When TiCoIr2 (space group P4/mmm) is calculated with DFT-r2SCAN, the unscreened plasma energy of free electrons is 4.68 eV, the least unscreened plasma energy over polarisations is 4.57 eV, the sunlight absorbed by an opaque piece is 37 %, the daylight through a 10 nm film is 12 %, the width of hyperbolic range is 0.00 eV and the mean interband ε2 from 800 to 2500 nm is 46.
We ran DFT-r2SCAN on ZrNb2Al2 (space group P4/mbm) and found that its unscreened plasma energy of free electrons is 4.11 eV, its least unscreened plasma energy over polarisations is 2.84 eV, its lowest plasmon is 17.64 eV, its sunlight absorbed by an opaque piece is 47 %, its daylight through a 10 nm film is 25 % and its width of hyperbolic range is 0.00 eV.
We ran DFT-r2SCAN on ZrPd14Ag (space group P4/mmm) and found that its unscreened plasma energy of free electrons is 4.48 eV, its least unscreened plasma energy over polarisations is 3.85 eV, its lowest plasmon is 8.15 eV, its plasmonic quality −ε1/ε2 at 633 nm is 0.60, its sunlight absorbed by an opaque piece is 31 % and its daylight through a 10 nm film is 23 %.
When La2Pd5Ga4 (space group Fmmm) is calculated with DFT-r2SCAN, the unscreened plasma energy of free electrons is 3.11 eV, the least unscreened plasma energy over polarisations is 2.81 eV, the lowest plasmon is 12.46 eV, the plasmonic quality −ε1/ε2 at 633 nm is 0.30, the sunlight absorbed by an opaque piece is 41 % and the daylight through a 10 nm film is 37 %.
When UOs2 (space group Fd-3m) is calculated with DFT-r2SCAN, the unscreened plasma energy of free electrons is 2.80 eV, the lowest plasmon is 16.15 eV, the plasmonic quality −ε1/ε2 at 633 nm is 0.22, the sunlight absorbed by an opaque piece is 33 %, the daylight through a 10 nm film is 15 % and the mean interband ε2 from 800 to 2500 nm is 75.
When Rh3Bi (space group Pm-3m) is calculated with DFT-r2SCAN, the unscreened plasma energy of free electrons is 3.34 eV, the lowest plasmon is 17.40 eV, the sunlight absorbed by an opaque piece is 36 %, the daylight through a 10 nm film is 6 % and the mean interband ε2 from 800 to 2500 nm is 34.
We ran DFT-r2SCAN on LaPtGe (space group Imm2) and found that its unscreened plasma energy of free electrons is 2.83 eV, its least unscreened plasma energy over polarisations is 2.34 eV, its lowest plasmon is 13.51 eV, its sunlight absorbed by an opaque piece is 50 %, its daylight through a 10 nm film is 26 % and its width of hyperbolic range is 0.00 eV.
When PdBiSb (space group Pmn2_1) is calculated with r2SCAN+rVV10, the unscreened plasma energy of free electrons is 5.09 eV, the least unscreened plasma energy over polarisations is 4.70 eV, the lowest plasmon is 15.82 eV, the plasmonic quality −ε1/ε2 at 633 nm is 0.20, the sunlight absorbed by an opaque piece is 35 % and the daylight through a 10 nm film is 15 %.
We ran DFT-r2SCAN on Y6As5Se (space group C2/m) and found that its unscreened plasma energy of free electrons is 3.36 eV, its lowest plasmon is 1.01 eV, its width of clear window above plasmon is 0.52 eV, its sunlight absorbed by an opaque piece is 65 %, its daylight through a 10 nm film is 43 % and its width of hyperbolic range is 0.00 eV.
When BaNi3Sn2 (space group P6_3/mmc) is calculated with DFT-r2SCAN, the unscreened plasma energy of free electrons is 4.27 eV, the least unscreened plasma energy over polarisations is 2.60 eV, the lowest plasmon is 11.75 eV, the plasmonic quality −ε1/ε2 at 633 nm is 0.07, the sunlight absorbed by an opaque piece is 46 % and the daylight through a 10 nm film is 42 %.
When Y3Ir2AuIn3 (space group P-62m) is calculated with DFT-r2SCAN, the unscreened plasma energy of free electrons is 3.98 eV, the least unscreened plasma energy over polarisations is 3.21 eV, the lowest plasmon is 12.48 eV, the sunlight absorbed by an opaque piece is 43 %, the daylight through a 10 nm film is 25 % and the width of hyperbolic range is 0.00 eV.
We ran DFT-r2SCAN on HfRhPdCu (space group Pmmm) and found that its unscreened plasma energy of free electrons is 2.73 eV, its least unscreened plasma energy over polarisations is 2.56 eV, its lowest plasmon is 9.46 eV, its sunlight absorbed by an opaque piece is 45 %, its daylight through a 10 nm film is 10 % and its width of hyperbolic range is 0.00 eV.
When Hf6NiSi2 (space group P-62m) is calculated with DFT-r2SCAN, the unscreened plasma energy of free electrons is 3.69 eV, the least unscreened plasma energy over polarisations is 2.16 eV, the lowest plasmon is 18.48 eV, the plasmonic quality −ε1/ε2 at 633 nm is 0.03, the sunlight absorbed by an opaque piece is 44 % and the daylight through a 10 nm film is 24 %.
We ran DFT-r2SCAN on LiMnTeO6 (space group P312) and found that its unscreened plasma energy of free electrons is 1.42 eV, its least unscreened plasma energy over polarisations is 1.12 eV, its lowest plasmon is 1.18 eV, its width of clear window above plasmon is 0.30 eV, its sunlight absorbed by an opaque piece is 81 % and its daylight through a 10 nm film is 92 %.
When Mg7In3 (space group C2/m) is calculated with DFT-r2SCAN, the unscreened plasma energy of free electrons is 6.87 eV, the least unscreened plasma energy over polarisations is 6.70 eV, the lowest plasmon is 11.41 eV, the plasmonic quality −ε1/ε2 at 633 nm is 1.8, the sunlight absorbed by an opaque piece is 16 % and the daylight through a 10 nm film is 17 %.
We ran DFT-r2SCAN on Sr2Pd2Ag (space group C2/c) and found that its unscreened plasma energy of free electrons is 3.48 eV, its least unscreened plasma energy over polarisations is 3.00 eV, its lowest plasmon is 6.66 eV, its plasmonic quality −ε1/ε2 at 633 nm is 0.19, its sunlight absorbed by an opaque piece is 47 % and its daylight through a 10 nm film is 40 %.
We ran DFT-r2SCAN on Sc2Hf3Al (space group Cmmm) and found that its unscreened plasma energy of free electrons is 3.06 eV, its least unscreened plasma energy over polarisations is 2.84 eV, its lowest plasmon is 14.81 eV, its plasmonic quality −ε1/ε2 at 633 nm is 0.40, its sunlight absorbed by an opaque piece is 39 % and its daylight through a 10 nm film is 27 %.
When Mg2Au6Zn (space group P42/mnm) is calculated with DFT-r2SCAN, the unscreened plasma energy of free electrons is 6.09 eV, the least unscreened plasma energy over polarisations is 5.57 eV, the plasmonic quality −ε1/ε2 at 633 nm is 1.9, the sunlight absorbed by an opaque piece is 19 %, the daylight through a 10 nm film is 33 % and the width of hyperbolic range is 0.00 eV.
When Sr2MgIr4Ge3 (space group P-4m2) is calculated with DFT-r2SCAN, the unscreened plasma energy of free electrons is 3.57 eV, the least unscreened plasma energy over polarisations is 3.42 eV, the lowest plasmon is 14.88 eV, the sunlight absorbed by an opaque piece is 45 %, the daylight through a 10 nm film is 26 % and the width of hyperbolic range is 0.00 eV.
When NiCu2Al6 (space group Immm) is calculated with DFT-r2SCAN, the unscreened plasma energy of free electrons is 7.83 eV, the least unscreened plasma energy over polarisations is 7.63 eV, the lowest plasmon is 2.15 eV, the width of clear window above plasmon is 0.00 eV, the plasmonic quality −ε1/ε2 at 633 nm is 1.9 and the sunlight absorbed by an opaque piece is 26 %.
When TiV2Cr (space group P4/mmm) is calculated with DFT-r2SCAN, the unscreened plasma energy of free electrons is 5.04 eV, the least unscreened plasma energy over polarisations is 4.44 eV, the lowest plasmon is 9.89 eV, the sunlight absorbed by an opaque piece is 43 %, the daylight through a 10 nm film is 19 % and the width of hyperbolic range is 0.00 eV.
When HfPd6Te (space group P4/mmm) is calculated with DFT-r2SCAN, the unscreened plasma energy of free electrons is 3.70 eV, the least unscreened plasma energy over polarisations is 3.16 eV, the lowest plasmon is 12.05 eV, the sunlight absorbed by an opaque piece is 46 %, the daylight through a 10 nm film is 20 % and the width of hyperbolic range is 0.00 eV.
When LaNiGa (space group P21/c) is calculated with DFT-r2SCAN, the unscreened plasma energy of free electrons is 2.25 eV, the least unscreened plasma energy over polarisations is 1.89 eV, the lowest plasmon is 12.64 eV, the sunlight absorbed by an opaque piece is 45 %, the daylight through a 10 nm film is 23 % and the width of hyperbolic range is 0.00 eV.
When Ba2CuGa3Al4 (space group P-4m2) is calculated with DFT-r2SCAN, the unscreened plasma energy of free electrons is 3.68 eV, the least unscreened plasma energy over polarisations is 2.45 eV, the lowest plasmon is 12.05 eV, the sunlight absorbed by an opaque piece is 42 %, the daylight through a 10 nm film is 18 % and the width of hyperbolic range is 0.00 eV.